formula & space group & case & theory & remark & result \\
\hline
monoclinic Ce2NiSe4 & P21/m, monoclinic & - & HSE06 & - & theoretical band gap 0.00 eV \\
rhombohedral Ca2Hf7O16 & R-3, rhombohedral & lithium at the calcium position, at the allowed chemical potentials that minimize its formation energy & r2SCAN with HSE06 band edges & further charges may be stable & formation energy with Fermi level in mid gap 0.25 eV \\
tetragonal Mg2Pd2Sn & P4/mbm, tetragonal & Mössbauer hyperfine parameters of 119Sn & r²SCAN & - & isomer shift against CaSnO3 or SnO2 (Sn) 1.98 mm/s; quadrupole splitting (Sn) -1.28 mm/s; field gradient Vzz (Sn) 15.5 ×10²¹ V/m²; field gradient's asymmetry (Sn) 0.00 \\
BaPd(PO4)2 & R-3 & at 600 K & r²SCAN & - & median free path (heat carriers) 13 nm; median speed (heat carriers) 2.7 km/s; median lifetime (heat carriers) 3.7 ps \\
InGa2Al3As6 & P3m1 & +4.5% biaxial strain in the (0001) plane & PBEsol & - & lowest optical phonon at the zone centre (negative if imaginary) 34.00 cm⁻¹ \\
rhombohedral PmSI & R-3m, rhombohedral & - & r2SCAN+rVV10 & - & hole mass (in the ab plane) 1.2 m_e; hole mass (along c) 0.59 m_e \\
triclinic NaPO3 & P-1, triclinic & sodium self-interstitial, at the allowed chemical potentials that minimize its formation energy & r2SCAN with HSE06 band edges & further charges may be stable & formation energy with Fermi level in mid gap 0.75 eV \\
In4Se3S & P63mc & holes & r2SCAN with spin–orbit coupling & The undoped crystal's own electrons and holes change the coefficient by 10 μV/K or more up to 10¹⁸ per cm³ at 900 K, and the second set's often at heavier doping and lower temperature too. Those values hang on the gap, and on giving electrons and holes the same relaxation time. r2SCAN usually makes a gap too narrow. HSE06 gives these bands a gap of 1.25 eV & Seebeck coefficient at 300 K (doping 1e+18 per cm³) 459 μV/K; Seebeck coefficient at 300 K (doping 1e+19 per cm³) 268 μV/K \\
rhombohedral BiAsTeSe2 & R3m, rhombohedral & holes & HSE06 with spin–orbit coupling & - & highest power factor over relaxation time (300 K) 17 ×10¹⁰ W/(m K² s); highest power factor over relaxation time (600 K) 42 ×10¹⁰ W/(m K² s); highest power factor over relaxation time (900 K) 69 ×10¹⁰ W/(m K² s) \\
6H-Ba4Ta2O9 & P63/m, hexagonal & - & r²SCAN & - & compliances at 0 K (S11 + S12) 6.77 1/TPa; compliances at 0 K (S13) -3.72 1/TPa; compliances at 0 K (S33) 13.9 1/TPa \\
monoclinic Ba5Au & Cm, monoclinic & - & r²SCAN & - & net spin moment (with spin-orbit coupling) 0.81 μB per formula unit \\
rhombohedral Y3PdPt8 & R3m, rhombohedral & - & r²SCAN & - & bulk modulus 174 GPa \\
cubic SnTe2 & Pa-3, cubic & +3% (111) biaxial strain & PBEsol & - & volume 34.9 Å³/atom \\
orthorhombic Ru3Ir(100) slab & Pmmn, orthorhombic & 4.3 Å slab & MS-B86bl & - & surface energy 2.80 J/m2 \\
BeZn4Te5 & I-4 & - & r²SCAN & - & energy of formation -0.54 eV/atom \\
BaVO3Cl & Pnma & at 300 K & r²SCAN & - & frequency below which heat is carried (50%) 98 cm-1; frequency below which heat is carried (90%) 469 cm-1 \\
orthorhombic Y3InC3 & Pmma, orthorhombic & - & r²SCAN & - & colour CIELAB (L*) 67; colour CIELAB (a*) 3; colour CIELAB (b*) -2; colour CIELAB (C*) 4 \\
rhombohedral ScHf4N5 & R-3m, rhombohedral & - & r2SCAN+rVV10 & - & energy of formation -2.06 eV/atom \\
monoclinic La4PdO7 & C2/m, monoclinic & - & r2SCAN with spin–orbit coupling & - & valence spin splitting 0.00 meV; valence spin splitting coefficient α 0.00 eV Å; conduction spin splitting 0.00 meV; conduction spin splitting coefficient α 0.00 eV Å \\
Ga2GeTe4 & I-4 & - & r2SCAN+rVV10 & - & volume 33.0 Å³/atom \\
tetragonal Ca3YMg4 & P4/mmm, tetragonal & - & r²SCAN & metallic, and in good metals electrons carry most of the heat & bulk over shear modulus 1.63; longitudinal sound speed 5.11 km/s; transverse sound speed 2.97 km/s; mean sound speed 3.30 km/s; Debye temperature 315 K; minimum lattice thermal conductivity 0.63 W/(m K) \\
Im-3m Na(100) on Pm-3n V3Ge(100) & - & - & r2SCAN+rVV10 & - & work of separation 1.32 J/m²; shortest distance across 2.97 Å; contact potential -1.55 eV \\
tetragonal W2B(101) deposited on cubic NaI(100), coincidence cell 2 & - & - & r2SCAN+rVV10 & this method failed a lab check: work of separation & work of separation 0.807 J/m² \\
monoclinic TlBaNbSe4 & P21/m, monoclinic & - & r2SCAN+rVV10 & - & mean Bader charge (Tl) 0.63 e; mean Bader charge (Ba) 1.47 e; mean Bader charge (Nb) 1.66 e; mean Bader charge (Se) -0.94 e \\
AgInTeSe & I212121 & temperature: 300 & Boltzmann equation in PET-MAD, on a structure that the potential relaxed and DFT didn't & - & mean lattice thermal conductivity at 300 K by the Boltzmann equation in a learned potential 0.95 W/(m K); lattice thermal conductivity in its best direction at 300 K by the Boltzmann equation in a learned potential 1.09 W/(m K); lattice thermal conductivity in its worst direction at 300 K by the Boltzmann equation in a learned potential 0.89 W/(m K); ratio of the best direction's lattice thermal conductivity to the worst's at 300 K by the Boltzmann equation in a learned potential 1.22; mean lattice thermal conductivity with one isotope of each element at 300 K by the Boltzmann equation in a learned potential 0.96 W/(m K); mean width of the phonons, as a share of their frequency, at 300 K by the Boltzmann equation in a learned potential 5.89 % \\
monoclinic Cs2RuF8 & C2/m, monoclinic & - & r²SCAN & - & nearest neighbours (Ru–F) 1.86 Å; nearest neighbours (F–F) 1.97 Å; nearest neighbours (Cs–F) 2.91 Å \\
orthorhombic La3Pt3Si7 & Amm2, orthorhombic & - & r²SCAN & - & unscreened plasma energy of free electrons 3.17 eV; least unscreened plasma energy over polarisations 1.73 eV; lowest plasmon 15.67 eV; sunlight absorbed by an opaque piece 43 %; daylight through a 10 nm film 24 %; width of hyperbolic range 0.00 eV \\
orthorhombic ordered CdSe0.6Te0.4 & Imm2, orthorhombic & - & HSE06 & - & lattice constant a 4.463 Å; lattice constant b 22.35 Å; lattice constant c 6.294 Å; density 5.578 g/cm³; mean distance to the nearest neighbour 2.695 Å \\
triclinic LiTl2MnI6 & P-1, triclinic & - & HSE06 & - & theoretical band gap 0.10 eV \\
BaMg2Au2 & I4/mmm & - & LDA & - & lowest optical phonon at the zone centre (negative if imaginary) 73.88 cm⁻¹ \\
monoclinic La2AgP2O & C2/m, monoclinic & - & r²SCAN & - & bulk modulus 84 GPa \\
tetragonal Al2GeSe & I-42d, tetragonal & - & r2SCAN+rVV10 & - & density 3.63 g/cm³; energy above competing phases 19 meV/atom; cohesive energy 3.98 eV/atom \\